formula & symmetry & case & method & result \\
\hline
hexagonal Fe$_3$GaTe$_2$ & #194 & double counting: fixed, bands: r2scan, kelvin: 600, wavelength: 5000 & r2SCAN+DMFT at 600 K with no U on the anions and a fixed double counting & energy gap of the paramagnetic phase in the DMFT optical-response calculation 0.0 eV; reflectivity at 5000 nm (DMFT) 74 %; absorption coefficient at a wavelength of 5000 nm from dynamical mean-field theory 18.4 per μm; optical spectral weight ratio SW_DMFT/SW_band (0.5 eV cutoff) 70 %; DMFT solar absorptance of a flat surface 53 %; DMFT-calculated visible light transmission (VLT) through a 10 nm metal layer 38 % \\
tetragonal La$_2$Mn$_3$FeSi$_4$ & #115 & j: 0.55, double counting: fixed, bands: r2scan, kelvin: 600, wavelength: 5000 & r2SCAN+DMFT at 600 K with J = 0.55 eV and a fixed double counting & energy gap of the paramagnetic phase in the DMFT optical-response calculation 0.0 eV; reflectivity at 5000 nm (DMFT) 81 %; absorption coefficient at a wavelength of 5000 nm from dynamical mean-field theory 23.6 per μm; optical spectral weight ratio SW_DMFT/SW_band (0.5 eV cutoff) 74 %; solar absorptivity of the planar metal surface from dynamical mean-field theory 49 %; DMFT-calculated visible light transmission (VLT) through a 10 nm metal layer 29 % \\
Ta2VO6 & P42/mnm & u: 4.0, double counting: following, bands: r2scan, kelvin: 600, wavelength: 633 & r2SCAN+DMFT at 600 K with U = 4 eV and no U on the anions & energy gap of the paramagnetic phase in the DMFT optical-response calculation 1.7 eV; reflectivity at 633 nm (DMFT) 21 %; absorption coefficient at a wavelength of 633 nm from dynamical mean-field theory 3.8 per μm; DMFT absorption onset (α = 5 μm⁻¹) in the insulating state 2.0 eV; solar-weighted absorptance of the 200-nm-thick insulator film from dynamical mean-field theory 36 % \\
trigonal ScTi$_2$N$_3$ & #164 & double counting: following, bands: r2scan, kelvin: 600, wavelength: 633 & r2SCAN+DMFT at 600 K with no U on the anions & energy gap of the paramagnetic phase in the DMFT optical-response calculation 0.0 eV; reflectivity at 633 nm (DMFT) 65 %; absorption coefficient at a wavelength of 633 nm from dynamical mean-field theory 44.0 per μm; optical spectral weight ratio SW_DMFT/SW_band (0.5 eV cutoff) 98 %; solar absorptivity of the planar metal surface from dynamical mean-field theory 39 %; DMFT-calculated visible light transmission (VLT) through a 10 nm layer 74 % \\